When AuPd4Y5 in P4/mmm is calculated with r2SCAN, the 4d orbital population per Y atom (occupied states) is 2.0, the occupied Y 4d band center relative to the Fermi level is -2.43 eV, the 4d orbital population per Pd atom (occupied states) is 9.3, the occupied Pd 4d band center relative to the Fermi level is -3.39 eV, the 5d orbital population per Au atom (occupied states) is 9.6 and the occupied Au 5d band center relative to the Fermi level is -5.26 eV.

We ran r²SCAN+rVV10 on NpTl3Sb2Se6 in C2/m and found that its 6s orbital population per Tl atom (occupied states) is 1.9, its barycentre of the filled part of the Tl 6s band referenced to the valence band edge Ev is -5.11 eV, its 6p orbital population per Tl atom (occupied states) is 1.0, its 6d orbital population per Np atom (occupied states) is 1.9, its 5f orbital population per Np atom (occupied states) is 4.2 and its barycentre of the filled part of the Np 5f band referenced to the valence band edge Ev is -0.47 eV.

We ran r²SCAN+rVV10 on Tl2AuBr5 in C2/m and found that its 6s orbital population per Tl atom (occupied states) is 1.9, its barycentre of the filled part of the Tl 6s band referenced to the valence band edge Ev is -3.47 eV, its 6p orbital population per Tl atom (occupied states) is 0.9, its 5d orbital population per Au atom (occupied states) is 9.2, its barycentre of the filled part of the Au 5d band referenced to the valence band edge Ev is -3.91 eV and its 4p orbital population per Br atom (occupied states) is 5.3.

We ran r2SCAN on NbInBiO6 in P42nm and found that its 5p orbital population per In atom (occupied states) is 0.7, its occupied In 5p band center relative to the Fermi level is -4.31 eV, its 4d orbital population per Nb atom (occupied states) is 2.5, its occupied Nb 4d band center relative to the Fermi level is -4.41 eV, its 2p orbital population per O atom (occupied states) is 4.9 and its occupied O 2p band center relative to the Fermi level is -3.17 eV.

We ran r2SCAN on Al16Co3Sc4 in P4/mmm and found that its 3d orbital population per Sc atom (occupied states) is 2.1, its occupied Sc 3d band center relative to the Fermi level is -2.12 eV, its 3d orbital population per Co atom (occupied states) is 8.1, its occupied Co 3d band center relative to the Fermi level is -1.93 eV, its 3p orbital population per Al atom (occupied states) is 2.2 and its occupied Al 3p band center relative to the Fermi level is -3.54 eV.

We ran r2SCAN on MnPt5Ge in P4/mmm and found that its 3d orbital population per Mn atom (occupied states) is 5.5, its occupied Mn 3d band center relative to the Fermi level is -2.81 eV, its 5d orbital population per Pt atom (occupied states) is 9.0, its occupied Pt 5d band center relative to the Fermi level is -3.24 eV, its 4s orbital population per Ge atom (occupied states) is 1.4 and its occupied Ge 4s band center relative to the Fermi level is -9.83 eV.

We ran r²SCAN+U on Au3Co4YO12 in Im-3 and found that its 2p orbital population per O atom (occupied states) is 5.0 and its barycentre of the filled part of the O 2p band referenced to the valence band edge Ev is -3.60 eV.

When half-Heusler SnPtZr is calculated with r2SCAN, the 5p orbital population per Sn atom (occupied states) is 3.0 and the barycentre of the filled part of the Sn 5p band referenced to the valence band edge Ev is -2.63 eV.